Q: What does PBEsol give for Si3GeN4O2 [P1]?
A: The unit cell volume is 124.2 Å³ and the number of formula units Z is 1.

Task: estimate the HSE06 result for Co2CuAl [I4/mmm] (remark: doubtful: the cell isn't fully relaxed).
Answer: unit cell volume 98.88 Å³ and number of atoms in the cell 8

Task: estimate the PET-OMat-S (machine-learned potential) result for LiYTe2 [R3m].
Answer: unit cell volume (hexagonal axes, 12 atoms) 451.4 Å³ and volume per atom 37.61 Å³

Q: What does r2SCAN give for TiNi4Zn5 [P4/mmm]?
A: The unit cell volume (10 atoms) is 123.1 Å³.

Task: estimate the EAM (force field) result for PdAu3 [C2/m].
Answer: unit cell volume 262.5 Å³ and number of atoms in the cell 16

Task: estimate the rVV10 result for Hf2SnS5Se [P3m1].
Answer: unit cell volume (Z = 1) 211.6 Å³

Q: What does r2SCAN give for monoclinic fergusonite lutetium orthoniobate?
A: The unit cell volume is 284.6 Å³ and the number of atoms in the cell is 24.

Q: What does rev-vdW-DF2 give for Hf4PbSiAs6 [I-42m]?
A: The unit cell volume (Z = 2) is 478.8 Å³.

Task: estimate the PET-MAD-S 1.6 (machine-learned potential) result for CdZn2HgSe4 [I-4].
Answer: unit cell volume 412.1 Å³ and number of formula units Z 2

Q: What does PET-OMAD-S (machine-learned potential) give for bismuth selenide iodide (BiSeI) [Pnma]?
A: The unit cell volume is 384.2 Å³ and the number of formula units Z is 4.

Q: What does r2SCAN+rVV10 give for Tl3AsBr6 [P2_1/c]?
A: The unit cell volume is 652.4 Å³ and the number of formula units Z is 2.

Task: estimate the r2SCAN result for Ba2Cu2AsP [P-6m2].
Answer: unit cell volume 145.4 Å³ and number of formula units Z 1

Task: estimate the HSE06 result for Ba4Hf3Se10 [I4/mmm].
Answer: unit cell volume (Z = 2) 1004 Å³

Q: What does r2SCAN give for FeCoP2 [P2_1/c]?
A: The unit cell volume is 178.4 Å³, the number of formula units Z is 4 and the volume per atom is 11.15 Å³.

Task: estimate the PBEsol result for SrYCuS3 [Cmcm].
Answer: unit cell volume 502.1 Å³, number of atoms in the cell 24 and volume per atom 20.92 Å³

Q: What does r2SCAN give for potassium tellurate(VI) (K2TeO4) [I4/mmm]?
A: The unit cell volume (Z = 2) is 208.3 Å³.